DFT results

compound, space group, theory, volume [Å³ per atom]
Co₂Zr₂TaN₅, P1, r2SCAN+rVV10, 10.9